Simulation summary

## ZrTe2, sheet, two layers, turned 180°, Te over a deeper Te
LDA results
electronic DOS in a window of about ±0.2 eV centered on the Fermi energy: 0.346 states/eV per atom

## rock-salt LaS
PBEsol results
electronic DOS in a window of about ±0.2 eV centered on the Fermi energy: 0.549 states/eV per atom
average band velocity magnitude at E_F: 7.189 10⁵ m/s
orientationally averaged unscreened plasma frequency: 5.861 eV
⟨ρλ⟩ (orientational average): 10.97 10⁻¹⁶ Ω m²

## Ni-Cu compound NiCu3 (P-6m2)
r2SCAN results
electronic DOS in a window of about ±0.2 eV centered on the Fermi energy: 0.488 states/eV per atom
average band velocity magnitude at E_F: 5.730 10⁵ m/s
orientationally averaged unscreened plasma frequency: 6.583 eV
basal-plane Drude plasma energy ħω_p: 6.917 eV
Drude plasma energy ħω_p along the c axis: 5.859 eV
⟨ρλ⟩ (orientational average): 7.208 10⁻¹⁶ Ω m²

## Nb-Ta compound NbTa2 (P-3m1)
PBEsol results
electronic DOS in a window of about ±0.2 eV centered on the Fermi energy: 1.296 states/eV per atom
average band velocity magnitude at E_F: 3.913 10⁵ m/s
VRH shear modulus G: 61.87 GPa
E_Hill: 168.2 GPa
single-crystal elastic constant C11: 278.3 GPa
single-crystal elastic constant C12: 158.2 GPa

## NiAs-type BiNi (P63/mmc)
PBEsol results
electronic DOS in a window of about ±0.2 eV centered on the Fermi energy: 0.631 states/eV per atom
average band velocity magnitude at E_F: 6.079 10⁵ m/s
VRH shear modulus G: 44.03 GPa
E_Hill: 116.0 GPa
single-crystal elastic constant C11: 154.2 GPa
single-crystal elastic constant C12: 76.36 GPa

## LaZn (Pm-3m), -1.5% biaxial strain in the (110) plane
r2SCAN results
electronic DOS in a window of about ±0.2 eV centered on the Fermi energy: 0.929 states/eV per atom
average band velocity magnitude at E_F: 4.624 10⁵ m/s
orientationally averaged unscreened plasma frequency: 5.248 eV
⟨ρλ⟩ (orientational average): 10.81 10⁻¹⁶ Ω m²

## BaAu2 (P6/mmm)
PBEsol results
electronic DOS in a window of about ±0.2 eV centered on the Fermi energy: 0.338 states/eV per atom
average band velocity magnitude at E_F: 6.090 10⁵ m/s
orientationally averaged unscreened plasma frequency: 4.220 eV
basal-plane Drude plasma energy ħω_p: 4.627 eV
Drude plasma energy ħω_p along the c axis: 3.257 eV
⟨ρλ⟩ (orientational average): 22.66 10⁻¹⁶ Ω m²

## Mo-Ir compound Mo3Ir (P-6m2)
PBE results
electronic DOS in a window of about ±0.2 eV centered on the Fermi energy: 0.946 states/eV per atom
average band velocity magnitude at E_F: 4.154 10⁵ m/s